DFT results

According to r²SCAN, monoclinic C2ILaO6 (space group No. 15) has an energy offset between the first and second valence bands of 0.00 eV.
According to r²SCAN, CaIn2F8 (space group C2/m) has a principal EFG component Vzz at the Ca site of 3.43 ×10²¹ V/m², an EFG asymmetry parameter η at the Ca site of 0.59, a magnitude of e²qQ/h at the Ca site of 3.39 MHz, a Ca NQR frequency ν_NQR (highest line) of 0.700 MHz, a principal EFG component Vzz at the In site of 17.2 ×10²¹ V/m² and an EFG asymmetry parameter η at the In site of 0.70.
According to HSE06, Fr2CuAgO4 (space group Amm2) (+3% uniaxial strain along [100]) has a lowest optical phonon frequency at Γ (imaginary shown as negative) of 38.12 cm-1.
At the r²SCAN+rVV10 level, monoclinic Br2CdFRb (space group No. 11) shows an electron mass parallel to the b-axis of 0.31 m₀, a me* (3° from [10−1]) of 0.45 m₀ and a me* (3° from [101]) of 0.48 m₀.
At the HSE06 level, hexagonal cesium trichlorovanadate(II) (space group No. 194) shows a computed direct gap Eg^dir of 4.43 eV.
At the r²SCAN with HSE06 band edges level, Nb_Zr in orthorhombic-I zirconium(IV) oxide shows a (0/−1) charge transition level above the VBM of 4.33 eV.
According to HLE16, monoclinic N2Te3Y4 (space group No. 12) (remark: doubtful) has a hole conductivity effective mass (directional harmonic mean) of 0.746 m₀.
At the r²SCAN+rVV10 with HSE06 band edges level, Re_Mo in hexagonal ordered W0.5Mo0.5Se2 (space group No. 187) shows an E_ZPL (hole capture, initial charge 0) of 0.91 eV, a lattice relaxation energy for hole capture by the 0 charge state of 0.18 eV, a ⟨ħω⟩ (h⁺ capture, initial q = 0) of 20 meV, a Huang–Rhys factor S (lower bound, hole capture, q = 0) of 9.1, a classical hole capture barrier (q = 0) of 0.74 eV and an emission maximum assuming radiative hole capture by a center of charge 0 of 0.73 eV.
At the r²SCAN level, the (010) surface of PdScF6 (space group P-1) (ending in F over 2 F, from the bulk band edges) shows a valence band maximum below the vacuum level of 8.77 eV.
According to HSE06, monoclinic Cl8CrNaPb2 (space group No. 10) has a largest sphere-integrated Cr moment magnitude of 2.77 μB.
According to r²SCAN+U+rVV10, monoclinic I4InTi (space group No. 12) has a V/N of 38.0 A^3/atom.
At the r²SCAN level, CaPd6Sn6 (space group Immm) shows a spectral extent of optical hyperbolicity of 0.00 eV and a mean interband ε″ (800–2500 nm) of 39.
At the r²SCAN level, monoclinic Ca4CuO6Zn (space group No. 12) shows an enthalpy of formation of -2.47 eV atom⁻¹.
According to r²SCAN+U, monoclinic Cu3Fe2O18Se6 (space group No. 14) has an enthalpy of formation of -1.04 eV atom⁻¹.
According to r²SCAN, ScZrGe2 (space group P2/c) has an average QTAIM charge of Sc of 1.47 e, an average QTAIM charge of Zr of 1.35 e and an average QTAIM charge of Ge of -1.41 e.
According to r²SCAN, tetragonal Ga2MnZr (space group No. 123) has a DOS at the Fermi level of 0.40 per eV per atom.
At the r²SCAN+rVV10 level, C7H5NdO7S (space group P-1) shows a Nd 5d orbital occupancy per atom of 1.1, a normalized first moment of the occupied Nd 5d projected density of states about the VBM of -4.59 eV, a H 1s orbital occupancy per atom of 0.6, a normalized first moment of the occupied H 1s projected density of states about the VBM of -6.34 eV, a C 2p orbital occupancy per atom of 2.6 and a normalized first moment of the occupied C 2p projected density of states about the VBM of -4.99 eV.
At the r²SCAN+U level, monoclinic FeGaO6Sb (space group No. 15) shows a Sb 5s orbital occupancy per atom of 0.7, a normalized first moment of the occupied Sb 5s projected density of states about the VBM of -7.98 eV, a Sb 5p orbital occupancy per atom of 1.0, a normalized first moment of the occupied Sb 5p projected density of states about the VBM of -4.50 eV, an O 2p orbital occupancy per atom of 5.0 and a normalized first moment of the occupied O 2p projected density of states about the VBM of -2.62 eV.
According to r²SCAN+rVV10, the 121Sb Mössbauer effect in tetragonal BiCa2Sb2 (space group No. 127) has a Sb isomer shift relative to InSb of -0.05 mm/s, a quadrupole coupling eQV_zz at the Sb site of -9.54 mm/s, a principal EFG component Vzz at the Sb site of 21.8 ×10²¹ V/m² and an EFG asymmetry parameter η at the Sb site of 0.21.
According to RPBE, a tetragonal Cd3Hf3Os4Zr3(001) slab (space group No. 107) (slab: large) has a RPBE adsorption energy of H of 0.41 eV.
According to r²SCAN, tetragonal CaCu6Sn2 (space group No. 123) has a real permittivity ε′ at 633 nm of -8.4 and an imaginary part of the dielectric function at 633 nm of 15.
According to r²SCAN, spinel MnCr2S4 (space group Fd-3m) has a heat capacity per unit mass at constant volume and 298 K of 0.536 J/g·K.
At the r²SCAN level, orthorhombic Ag2Ca3Rh (space group No. 65) shows a volume-normalised absorption cross-section of a small spherical particle in water over 400–700 nm of 40 μm²/μm³ and a volume-normalised absorption cross-section of a small spherical particle in water over 700–1350 nm of 4.5 μm²/μm³.
According to r²SCAN+rVV10, tetragonal ordered Hg0.5Cd0.5S (space group No. 115) has a principal EFG component Vzz at the Cd site of 0.61 ×10²¹ V/m², an EFG asymmetry parameter η at the Cd site of 0.00, a principal EFG component Vzz at the S site of 2.57 ×10²¹ V/m², an EFG asymmetry parameter η at the S site of 0.96, a magnitude of e²qQ/h at the S site of 4.32 MHz and a S NQR frequency ν_NQR (highest line) of 2.47 MHz.
According to r²SCAN, cubic NiRh7 (space group No. 225) has a principal EFG component Vzz at the Ni site of 0.00 ×10²¹ V/m².
At the r²SCAN level, monoclinic AsK2LiO4 (space group No. 12) shows a V/N of 14.9 A^3/atom.
At the DD-RSH-CAM level, Mg on Ga's site in Ga5As3Se3 (space group Pmm2) (site 2g at 0 0.34 0.01) (remark: further charges may be stable) shows a (+1/0) charge transition level above the VBM of 0.31 eV, a (+1/0) charge transition level below the CBM of 1.39 eV, a (0/−1) charge transition level above the VBM of 0.56 eV and a (0/−1) charge transition level below the CBM of 1.13 eV.
According to PBEsol, neutral Va_C (site 1 of 3) in tetragonal C4OZr8 (space group No. 115) (supercell of 26 atoms) has a D(E) averaged from about 0.4 eV below to about 0.4 eV above EF of 0.593 states/eV per atom.
According to PBEsol, trigonal Ga2HfLaPd2 (space group No. 164) has a lowest optical phonon frequency at Γ (imaginary shown as negative) of 75.02 cm-1, a basal-plane resistivity due to electron-phonon scattering at room temperature of 68.96 μΩ·cm, a c-axis ρe-ph at room temperature of 108.0 μΩ·cm, a total EPC strength λ of 0.926 and an electron MFP at room temperature of 2.195 nm.
According to r²SCAN, Y4Pd3Si (space group Pmm2) has a principal EFG component Vzz at the Si site of -1.21 ×10²¹ V/m² and an EFG asymmetry parameter η at the Si site of 0.63.
According to HSE06, monoclinic InMnO6Te (space group No. 7) has a computed bandgap of 2.28 eV.
At the r²SCAN level, monoclinic CeCuOTe (space group No. 11) shows a convex hull distance ΔE_hull of 14 meV per atom, an E_coh of 5.27 eV atom⁻¹, a density of 7.20 g cm⁻³ and a formation energy with SOC of -2.015 eV atom⁻¹.